DFT results

calcium phosphide (C2/m) / r2SCAN+rVV10 and r2SCAN / wavenumber ν̃ of the most intense IR line 260 cm⁻¹ / band strength A of the most intense IR absorption 487 km/mol / ΣI_IR 2603 km/mol / maximum polar LO phonon wavenumber 366 cm⁻¹
Ba₃SrCa₂W₂O₁₂ (P1) / DFT (r2SCAN) / wavenumber ν̃ of the most intense IR line 571 cm⁻¹ / band strength A of the most intense IR absorption 2671 km/mol / ΣI_IR 20722 km/mol / maximum polar LO phonon wavenumber 827 cm⁻¹
Cs₂VF₆ (Cmcm) / r2SCAN+U and HSE06 / wavenumber ν̃ of the most intense IR line 545 cm⁻¹ / band strength A of the most intense IR absorption 731 km/mol / ΣI_IR 2589 km/mol / maximum polar LO phonon wavenumber 701 cm⁻¹
calciborite (CaB2O4) (Pccn) / DFT (r2SCAN) / wavenumber ν̃ of the most intense IR line 777 cm⁻¹ / band strength A of the most intense IR absorption 1012 km/mol / ΣI_IR 5970 km/mol / maximum polar LO phonon wavenumber 1454 cm⁻¹
Pr4O4Se3 (Amm2) / DFT (r2SCAN) / wavenumber ν̃ of the most intense IR line 331 cm⁻¹ / band strength A of the most intense IR absorption 2314 km/mol / ΣI_IR 8069 km/mol / maximum polar LO phonon wavenumber 519 cm⁻¹
KNaGdTaO₅ (P4/nmm) / r2SCAN and HSE06 / wavenumber ν̃ of the most intense IR line 331 cm⁻¹ / band strength A of the most intense IR absorption 1840 km/mol / ΣI_IR 5414 km/mol / maximum polar LO phonon wavenumber 845 cm⁻¹
vacancy-ordered double perovskite cesium tellurium chloride (Fm-3m) / r2SCAN+rVV10 and r2SCAN / wavenumber ν̃ of the most intense IR line 241 cm⁻¹ / band strength A of the most intense IR absorption 1380 km/mol / ΣI_IR 1514 km/mol / maximum polar LO phonon wavenumber 290 cm⁻¹
Ag2PdSnF8 (P-1) / DFT (r2SCAN) / wavenumber ν̃ of the most intense IR line 506 cm⁻¹ / band strength A of the most intense IR absorption 444 km/mol / ΣI_IR 2303 km/mol / maximum polar LO phonon wavenumber 607 cm⁻¹